We ran r²SCAN+U on Rb2Pu2F7 in Cmmm and found that its energy above the hull (EAH) is 63 meV/atom, its DOS(E_F) is 0.59 per eV per atom, its band-structure Sommerfeld coefficient γ_band is 15.4 mJ/(mol K²), its mass density is 5.99 g/cc and its DOS(E_F) (with SOC) is 0.65 per eV per atom. We ran DFT (r2SCAN) on SrEuCu2Sn4 in Amm2 and found that its energy above the hull (EAH) is 0.0 meV/atom, its atomization energy per atom is 3.58 eV atom⁻¹, its DOS(E_F) is 0.36 per eV per atom, its band-structure Sommerfeld coefficient γ_band is 6.88 mJ/(mol K²), its mass density is 7.01 g/cc and its heat of formation with spin-orbit effects included is -0.477 eV atom⁻¹. When CaPd3Ga5 in Cmcm is calculated with DFT (r2SCAN), the energy above the hull (EAH) is 108 meV/atom, the atomization energy per atom is 3.72 eV atom⁻¹, the DOS(E_F) is 0.29 per eV per atom, the band-structure Sommerfeld coefficient γ_band is 6.12 mJ/(mol K²) and the mass density is 7.15 g/cc. We ran DFT (r2SCAN) on ScNi2Cu in I4/mmm and found that its energy above the hull (EAH) is 82 meV/atom, its atomization energy per atom is 4.59 eV atom⁻¹, its DOS(E_F) is 0.33 per eV per atom, its band-structure Sommerfeld coefficient γ_band is 3.08 mJ/(mol K²) and its mass density is 7.30 g/cc. We ran r²SCAN+rVV10 on La2SbS in P-3m1 and found that its energy above the hull (EAH) is 45 meV/atom, its atomization energy per atom is 5.53 eV atom⁻¹, its DOS(E_F) is 0.42 per eV per atom, its band-structure Sommerfeld coefficient γ_band is 4.00 mJ/(mol K²), its mass density is 6.02 g/cc and its heat of formation with spin-orbit effects included is -1.951 eV atom⁻¹. We ran DFT (r2SCAN) on Zr2Ni4AlSb in P-3m1 and found that its energy above the hull (EAH) is 25 meV/atom, its atomization energy per atom is 5.13 eV atom⁻¹, its DOS(E_F) is 0.55 per eV per atom, its band-structure Sommerfeld coefficient γ_band is 10.40 mJ/(mol K²), its mass density is 7.74 g/cc and its heat of formation with spin-orbit effects included is -0.616 eV atom⁻¹. When Fe7Pt in Im-3m is calculated with DFT (r2SCAN), the energy above the hull (EAH) is 9 meV/atom, the atomization energy per atom is 4.91 eV atom⁻¹, the DOS(E_F) is 0.33 per eV per atom, the band-structure Sommerfeld coefficient γ_band is 6.24 mJ/(mol K²), the mass density is 9.84 g/cc and the heat of formation with spin-orbit effects included is -0.121 eV atom⁻¹. When dichromium phosphide (Cr2P) in Pnma is calculated with DFT (r2SCAN), the energy above the hull (EAH) is 22 meV/atom, the atomization energy per atom is 3.84 eV atom⁻¹, the DOS(E_F) is 0.65 per eV per atom, the band-structure Sommerfeld coefficient γ_band is 4.62 mJ/(mol K²) and the mass density is 5.84 g/cc. We ran r²SCAN+rVV10 on KPdP in P21/c and found that its energy above the hull (EAH) is 8 meV/atom, its atomization energy per atom is 3.53 eV atom⁻¹, its DOS(E_F) is 0.23 per eV per atom, its band-structure Sommerfeld coefficient γ_band is 1.62 mJ/(mol K²) and its mass density is 4.13 g/cc. When Ti5Pd9P7 in Amm2 is calculated with DFT (r2SCAN), the energy above the hull (EAH) is 9 meV/atom, the atomization energy per atom is 4.86 eV atom⁻¹, the DOS(E_F) is 0.43 per eV per atom, the band-structure Sommerfeld coefficient γ_band is 21.2 mJ/(mol K²) and the mass density is 7.71 g/cc. When NdNi2Sn2 in P4/nmm is calculated with DFT (r2SCAN) (remark: 4f levels left out), the energy above the hull (EAH) is 0.0 meV/atom, the DOS(E_F) is 0.57 per eV per atom, the band-structure Sommerfeld coefficient γ_band is 6.70 mJ/(mol K²), the mass density is 8.40 g/cc and the heat of formation with spin-orbit effects included is -0.546 eV atom⁻¹. We ran DFT (r2SCAN) on Rb2IrNb3O12 in R-3m and found that its energy above the hull (EAH) is 40 meV/atom, its atomization energy per atom is 5.65 eV atom⁻¹, its DOS(E_F) is 0.32 per eV per atom, its band-structure Sommerfeld coefficient γ_band is 13.5 mJ/(mol K²), its mass density is 4.92 g/cc and its heat of formation with spin-orbit effects included is -2.218 eV atom⁻¹. When Y3Mg2Ag in P4/mmm is calculated with DFT (r2SCAN), the energy above the hull (EAH) is 6 meV/atom, the atomization energy per atom is 3.29 eV atom⁻¹, the DOS(E_F) is 0.79 per eV per atom, the band-structure Sommerfeld coefficient γ_band is 11.10 mJ/(mol K²) and the mass density is 4.45 g/cc. We ran DFT (r2SCAN) on Hf6ZnAs2 in P-62m and found that its energy above the hull (EAH) is 19 meV/atom, its atomization energy per atom is 5.70 eV atom⁻¹, its DOS(E_F) is 0.36 per eV per atom, its band-structure Sommerfeld coefficient γ_band is 7.65 mJ/(mol K²), its mass density is 12.36 g/cc and its heat of formation with spin-orbit effects included is -0.660 eV atom⁻¹. We ran DFT (r2SCAN) on Mg3Cu2Zn2P4 in P-3m1 and found that its energy above the hull (EAH) is 27 meV/atom, its atomization energy per atom is 3.15 eV atom⁻¹, its DOS(E_F) is 0.04 per eV per atom, its band-structure Sommerfeld coefficient γ_band is 1.1 mJ/(mol K²) and its mass density is 4.22 g/cc. We ran DFT (r2SCAN) on Cs2URu3O12 in R-3m and found that its energy above the hull (EAH) is 0.0 meV/atom, its atomization energy per atom is 5.07 eV atom⁻¹, its DOS(E_F) is 0.22 per eV per atom, its band-structure Sommerfeld coefficient γ_band is 9.4 mJ/(mol K²), its mass density is 5.94 g/cc and its heat of formation with spin-orbit effects included is -1.768 eV atom⁻¹. We ran DFT (r2SCAN) on YAu2GaAl in P4/nmm and found that its energy above the hull (EAH) is 15 meV/atom, its atomization energy per atom is 4.20 eV atom⁻¹, its DOS(E_F) is 0.39 per eV per atom, its band-structure Sommerfeld coefficient γ_band is 4.60 mJ/(mol K²), its mass density is 9.86 g/cc and its heat of formation with spin-orbit effects included is -0.754 eV atom⁻¹. Experiment gives Cr2GaC (P63/mmc) a Sommerfeld coefficient of 20.248 mJ/(mol K²) (Cr2AlC type, specific heat) and a density of 6.81 g/cm³ (theoretical density from lattice parameters). We ran DFT (r2SCAN) on chromium gallium carbide (Cr2GaC) in P6_3/mmc and found that its energy above the hull (EAH) is 0.0 meV/atom, its atomization energy per atom is 4.46 eV atom⁻¹, its DOS(E_F) is 0.37 per eV per atom, its band-structure Sommerfeld coefficient γ_band is 3.48 mJ/(mol K²) and its mass density is 6.50 g/cc. We ran DFT (r2SCAN) on Hf3Fe8Ga in R3m and found that its energy above the hull (EAH) is 37 meV/atom, its atomization energy per atom is 5.14 eV atom⁻¹, its DOS(E_F) is 0.52 per eV per atom, its band-structure Sommerfeld coefficient γ_band is 14.6 mJ/(mol K²), its mass density is 10.4 g/cc and its heat of formation with spin-orbit effects included is -0.203 eV atom⁻¹. When MgAg5Ga in P4/mmm is calculated with DFT (r2SCAN), the energy above the hull (EAH) is 69 meV/atom, the atomization energy per atom is 2.71 eV atom⁻¹, the DOS(E_F) is 0.30 per eV per atom, the band-structure Sommerfeld coefficient γ_band is 4.97 mJ/(mol K²) and the mass density is 8.27 g/cc. We ran DFT (r2SCAN) on RhZnAl3 in P2_1/c and found that its energy above the hull (EAH) is 63 meV/atom, its atomization energy per atom is 4.03 eV atom⁻¹, its DOS(E_F) is 0.02 per eV per atom, its band-structure Sommerfeld coefficient γ_band is 0.25 mJ/(mol K²) and its mass density is 5.54 g/cc. When LaAu2ZnAl2 in P-3m1 is calculated with DFT (r2SCAN), the energy above the hull (EAH) is 104 meV/atom, the atomization energy per atom is 3.85 eV atom⁻¹, the DOS(E_F) is 0.51 per eV per atom, the band-structure Sommerfeld coefficient γ_band is 7.14 mJ/(mol K²), the mass density is 8.97 g/cc and the heat of formation with spin-orbit effects included is -0.636 eV atom⁻¹. When La2PdAu3 in Pmm2 is calculated with DFT (r2SCAN), the energy above the hull (EAH) is 22 meV/atom, the atomization energy per atom is 4.57 eV atom⁻¹, the DOS(E_F) is 0.63 per eV per atom, the band-structure Sommerfeld coefficient γ_band is 8.88 mJ/(mol K²), the mass density is 11.23 g/cc and the heat of formation with spin-orbit effects included is -0.879 eV atom⁻¹. We ran DFT (r2SCAN) on HfFe2Pd8 in C2/m and found that its energy above the hull (EAH) is 49 meV/atom, its atomization energy per atom is 4.79 eV atom⁻¹, its DOS(E_F) is 0.55 per eV per atom, its band-structure Sommerfeld coefficient γ_band is 14.2 mJ/(mol K²), its mass density is 11.53 g/cc and its heat of formation with spin-orbit effects included is -0.376 eV atom⁻¹. We ran DFT (r2SCAN) on IrGaB in Cmcm and found that its energy above the hull (EAH) is 85 meV/atom, its atomization energy per atom is 5.66 eV atom⁻¹, its DOS(E_F) is 0.28 per eV per atom, its band-structure Sommerfeld coefficient γ_band is 2.01 mJ/(mol K²), its mass density is 12.01 g/cc and its heat of formation with spin-orbit effects included is -0.264 eV atom⁻¹. When Nb4Sn2CN in P-3m1 is calculated with DFT (r2SCAN), the energy above the hull (EAH) is 76 meV/atom, the atomization energy per atom is 6.14 eV atom⁻¹, the DOS(E_F) is 0.42 per eV per atom, the band-structure Sommerfeld coefficient γ_band is 7.92 mJ/(mol K²), the mass density is 8.35 g/cc and the heat of formation with spin-orbit effects included is -0.562 eV atom⁻¹. When Ca4Rh9Ga5 in R-3m is calculated with DFT (r2SCAN), the energy above the hull (EAH) is 0.0 meV/atom, the atomization energy per atom is 4.66 eV atom⁻¹, the DOS(E_F) is 0.54 per eV per atom, the band-structure Sommerfeld coefficient γ_band is 22.9 mJ/(mol K²) and the mass density is 7.68 g/cc. We ran DFT (r2SCAN) on Pd6PtZn5 in Immm and found that its energy above the hull (EAH) is 15 meV/atom, its atomization energy per atom is 3.67 eV atom⁻¹, its DOS(E_F) is 0.28 per eV per atom, its band-structure Sommerfeld coefficient γ_band is 7.9 mJ/(mol K²), its mass density is 11.32 g/cc and its heat of formation with spin-orbit effects included is -0.528 eV atom⁻¹. When NiSi3P3 in P21 is calculated with DFT (r2SCAN), the energy above the hull (EAH) is 76 meV/atom, the atomization energy per atom is 4.33 eV atom⁻¹, the DOS(E_F) is 0.33 per eV per atom, the band-structure Sommerfeld coefficient γ_band is 5.46 mJ/(mol K²) and the mass density is 3.52 g/cc. We ran DFT (r2SCAN) on Sr3Zn3Ga in C2/m and found that its energy above the hull (EAH) is 19 meV/atom, its atomization energy per atom is 2.10 eV atom⁻¹, its DOS(E_F) is 0.65 per eV per atom, its band-structure Sommerfeld coefficient γ_band is 10.71 mJ/(mol K²) and its mass density is 4.50 g/cc. When Fe2NiCu in Pmmm is calculated with DFT (r2SCAN), the energy above the hull (EAH) is 70 meV/atom, the atomization energy per atom is 4.46 eV atom⁻¹, the DOS(E_F) is 0.48 per eV per atom, the band-structure Sommerfeld coefficient γ_band is 4.56 mJ/(mol K²) and the mass density is 8.49 g/cc. When Ba2Ag3Sn6 in P-62m is calculated with DFT (r2SCAN), the energy above the hull (EAH) is 99 meV/atom, the atomization energy per atom is 3.23 eV atom⁻¹, the DOS(E_F) is 0.37 per eV per atom, the band-structure Sommerfeld coefficient γ_band is 9.7 mJ/(mol K²), the mass density is 6.96 g/cc and the heat of formation with spin-orbit effects included is -0.303 eV atom⁻¹.